compound & space group & theory & remark & result & observed \\
\hline
monoclinic TeBr$_{4}$ (tellurium tetrabromide) & C2/c & hybrid DFT (HSE06) & - & calculated least direct gap 2.99 eV; calculated band gap with spin-orbit coupling 2.63 eV; calculated least direct gap with spin-orbit coupling 2.79 eV & - \\
Tl2MnFeCl6 & C2/m & hybrid DFT (HSE06) & - & calculated least direct gap 3.51 eV; calculated band gap with spin-orbit coupling 3.46 eV & - \\
Al$_{3}$NdO$_{8}$Pb$_{2}$ & Pn$\bar{3}$m & DFT (r2SCAN) & 4f levels left out & calculated least direct gap 3.58 eV & - \\
triclinic Cr$_{7}$P$_{6}$O$_{24}$ & P$\bar{1}$ & hybrid DFT (HSE06) & - & calculated least direct gap 2.17 eV & - \\
orthorhombic ZnLaCsTe$_{3}$ & Cmcm & hybrid DFT (HSE06) & - & calculated least direct gap 2.29 eV; calculated band gap with spin-orbit coupling 2.03 eV; calculated least direct gap with spin-orbit coupling 2.06 eV & band gap = 2.12 eV (orthorhombic, approximate) \\
orthorhombic RuPaNi$_{2}$O$_{8}$ & Cmmm & hybrid DFT (HSE06) & - & calculated least direct gap 0.34 eV & - \\
NiRhRuO6 & P-31c & r²SCAN+U & - & calculated least direct gap 0.39 eV & - \\
rhombohedral GaBi$_{2}$TlO$_{6}$ & R3 & DFT (r2SCAN) & - & calculated least direct gap 2.74 eV; calculated band gap with spin-orbit coupling 2.39 eV & - \\